compound & space group & method & result \\
\hline
LaBi$_{5}$ & Cmmm & r²SCAN+rVV10 & E above hull 91 meV/atom; E$_{coh}$ 3.18 eV per atom; Fermi-level density of states 0.51 per eV per atom; band-structure Sommerfeld coefficient γ$_{band}$ 7.26 mJ/(mol K²); D$_{calc}$ 10.5 g/cm³; SOC-corrected formation energy -0.352 eV per atom \\
MnNiRhSn & F-43m & r2SCAN & E above hull 52 meV/atom; E$_{coh}$ 4.52 eV per atom; Fermi-level density of states 0.83 per eV per atom; band-structure Sommerfeld coefficient γ$_{band}$ 7.84 mJ/(mol K²); D$_{calc}$ 9.50 g/cm³; SOC-corrected formation energy -0.370 eV per atom \\
Ti$_{2}$TaSi$_{6}$ & C222 & r2SCAN & E above hull 10 meV/atom; E$_{coh}$ 5.55 eV per atom; Fermi-level density of states 0.27 per eV per atom; band-structure Sommerfeld coefficient γ$_{band}$ 5.67 mJ/(mol K²); D$_{calc}$ 5.82 g/cm³; SOC-corrected formation energy -0.510 eV per atom \\
Ti$_{5}$FeCo$_{6}$ & Immm & r2SCAN & E above hull 14 meV/atom; E$_{coh}$ 5.07 eV per atom; Fermi-level density of states 0.49 per eV per atom; band-structure Sommerfeld coefficient γ$_{band}$ 13.9 mJ/(mol K²); D$_{calc}$ 6.90 g/cm³ \\
La$_{5}$Ni$_{2}$In$_{4}$ & Pbam & r2SCAN & E above hull 2 meV/atom; E$_{coh}$ 4.08 eV per atom; Fermi-level density of states 0.70 per eV per atom; band-structure Sommerfeld coefficient γ$_{band}$ 18.1 mJ/(mol K²); D$_{calc}$ 7.17 g/cm³ \\
La$_{8}$Ag$_{2}$In & C2/m & r2SCAN & E above hull 33 meV/atom; E$_{coh}$ 3.81 eV per atom; Fermi-level density of states 1.10 per eV per atom; band-structure Sommerfeld coefficient γ$_{band}$ 28.5 mJ/(mol K²); D$_{calc}$ 6.65 g/cm³ \\
pyrochlore Y$_{2}$Rh$_{2}$O$_{7}$ & - & r2SCAN & E above hull 0.0 meV/atom; E$_{coh}$ 5.87 eV per atom; Fermi-level density of states 0.26 per eV per atom; band-structure Sommerfeld coefficient γ$_{band}$ 6.6 mJ/(mol K²); D$_{calc}$ 6.36 g/cm³ \\
Nb$_{3}$V$_{2}$Ge$_{3}$ & P6$_{3}$/mcm & r2SCAN & E above hull 25 meV/atom; E$_{coh}$ 5.53 eV per atom; Fermi-level density of states 0.59 per eV per atom; band-structure Sommerfeld coefficient γ$_{band}$ 11.12 mJ/(mol K²); D$_{calc}$ 8.05 g/cm³ \\
Cs$_{5}$Hg$_{19}$ & I4/m & r2SCAN & E above hull 0.0 meV/atom; E$_{coh}$ 0.76 eV per atom; Fermi-level density of states 0.36 per eV per atom; band-structure Sommerfeld coefficient γ$_{band}$ 20.2 mJ/(mol K²); D$_{calc}$ 9.26 g/cm³; SOC-corrected formation energy -0.251 eV per atom \\
NbIrZn & P-62m & r2SCAN & E above hull 0.0 meV/atom; E$_{coh}$ 5.48 eV per atom; Fermi-level density of states 0.75 per eV per atom; band-structure Sommerfeld coefficient γ$_{band}$ 5.31 mJ/(mol K²); D$_{calc}$ 12.74 g/cm³; SOC-corrected formation energy -0.474 eV per atom \\
Ba3Mg4Au4 & I-43m & r2SCAN & E above hull 47 meV/atom; E$_{coh}$ 2.99 eV per atom; Fermi-level density of states 0.63 per eV per atom; band-structure Sommerfeld coefficient γ$_{band}$ 16.3 mJ/(mol K²); D$_{calc}$ 6.93 g/cm³; SOC-corrected formation energy -0.584 eV per atom \\
BaAuO$_{2}$ & P6$_{3}$/mmc & r2SCAN & E above hull 170 meV/atom; E$_{coh}$ 4.30 eV per atom; Fermi-level density of states 0.97 per eV per atom; band-structure Sommerfeld coefficient γ$_{band}$ 9.20 mJ/(mol K²); D$_{calc}$ 6.51 g/cm³; SOC-corrected formation energy -1.535 eV per atom \\